First-principles data

| Crystal | Symmetry | Case | Functional | Remark | Result |
|---|---|---|---|---|---|
| MgScZnZr | P4mm | - | DFT-r2SCAN | - | reflectance (450 nm) 56 %; reflectance (550 nm) 56 %; reflectance (633 nm) 59 %; reflectance (650 nm) 58 % |
| Ag2CaCl6Sn | R3 | - | PBE0 | - | calculated band gap 5.08 eV |
| Bi6Sn5 | R-3m | - | r2SCAN, from the Fermi surface | - | mean plasma frequency 7.01 eV |
| Nd4O7S3Si2 | I41/amd | - | DFT-HSE06 | 4f levels left out | calculated least direct gap 3.61 eV |
| Cd3FeY10 | P63/mmc | - | DFT-r2SCAN | - | states at the Fermi level per eV per atom of its element (Y 4d) 0.82; states at the Fermi level per eV per atom of its element (Fe 3d) 0.63; states at the Fermi level per eV per atom of its element (Cd 4d) 0.010 |
| AlH6K2Li | R-3m | vacant K site (VK), Wyckoff position 6c at (0, 0, 0.29) | r2SCAN with HSE06 band edges | further charges may be stable | zero phonon line (electron capture at charge 0) 3.08 eV; relaxation energy (electron capture at charge 0) 1.75 eV; mean phonon energy (electron capture at charge 0) 114 meV; lower bound on the Huang Rhys factor (electron capture at charge 0) 15.4; classical barrier to nonradiative capture (electron capture at charge 0) 0.25 eV; emission peak if radiative (electron capture at charge 0) 1.33 eV |
| CdO4Zn3 | Cm | (010) surface | r2SCAN+rVV10 | from the mean of two faces 0.6 eV apart | surface semilocal ionisation energy 6.02 eV; surface semilocal electron affinity 5.32 eV |
| Co2TaV | P4/mmm | - | DFT-r2SCAN | - | magnetisation 0.84 T; spin polarisation at Fermi level 61 % |